Computed values

[MACE-MPA-0 (machine-learned potential)] Ag₂Cu₂Sn intermetallic in #107: unit cell volume (10 atoms) = 169.2 Å³, volume per atom = 16.92 Å³
[r2SCAN] NbCrGa in Amm2: unit cell volume = 361.9 Å³, number of atoms in the cell = 24
[r2SCAN] Pd3BiP in Pnma: unit cell volume = 350.4 Å³, number of formula units Z = 4
[optPBE-vdW] SeOF₂ in #1: unit cell volume (4 atoms) = 69.72 Å³, volume per atom = 17.43 Å³
[LDA] Ca₂S₅O in #5: unit cell volume (Z = 2) = 317.4 Å³, volume per atom = 19.83 Å³
[r2SCAN] BaPdSc2O6 in C2/m: unit cell volume (Z = 2) = 314.4 Å³
[PET-OMAD-S (machine-learned potential)] BeAg₂Br₄ (beryllium silver bromide) in #121: unit cell volume = 395.2 Å³, number of formula units Z = 2
[r2SCAN+rVV10] Nb9O18I10 in P-1: unit cell volume = 1550 Å³, number of formula units Z = 2, volume per atom = 20.95 Å³
[PET-OMat-S (machine-learned potential)] CuAu-I ordered InGaAs2 in P-4m2: unit cell volume = 106.8 Å³, number of formula units Z = 1
[PBEsol] Y₂SiS in #141: unit cell volume (Z = 4) = 355.7 Å³, volume per atom = 22.23 Å³
[optB86b-vdW+U] Mg₂Sb₂O₇ in #12: unit cell volume (Z = 2) = 304.0 Å³
[BLYP] BaEr₂CuO₅ (barium erbium copper oxide) in #62: unit cell volume = 514.1 Å³, number of formula units Z = 4
[r2SCAN+U] CaCrO(AsO₄) in #19: unit cell volume = 383.0 Å³, number of atoms in the cell = 32
[r2SCAN] V₃S₄ (vanadium sulfide) in #176: unit cell volume (Z = 2) = 257.6 Å³
[PBEsol] Ga₃AlP₄ (gallium aluminum phosphide) in #8: unit cell volume (16 atoms) = 322.9 Å³, volume per atom = 20.18 Å³
[HSE06] Pb₄CdS₅ (lead cadmium sulfide) in #71: unit cell volume (20 atoms) = 506.2 Å³
[PBE] W2FeB2 in P4/mbm: unit cell volume = 105.6 Å³, number of atoms in the cell = 10, volume per atom = 10.56 Å³
[r2SCAN] Na₂TeO₄ in #65: unit cell volume (14 atoms) = 202.4 Å³, volume per atom = 14.46 Å³
[MACE-MPA-0+D3(BJ) (machine-learned potential)] BiSb3Se6 in Cm: unit cell volume = 534.8 Å³, number of formula units Z = 2
[PBEsol] Pb3Zr2SnO9 in Pm (remark: doubtful: it relaxed to a cell whose proportions differ from the given one's by over 8%): unit cell volume (15 atoms) = 213.9 Å³, volume per atom = 14.26 Å³
[r2SCAN] BaHgOsO6 in C2: unit cell volume = 312.5 Å³, number of formula units Z = 2
[HSEsol+SOC] TaNb₂ intermetallic in #63: unit cell volume (12 atoms) = 210.6 Å³, volume per atom = 17.55 Å³
[r2SCAN+rVV10] AgAsSe₃ in #14: unit cell volume (20 atoms) = 547.6 Å³, volume per atom = 27.38 Å³
[r2SCAN] Lu₂Sc₃S₆ (lutetium scandium sulfide) in #12: unit cell volume (Z = 2) = 437.8 Å³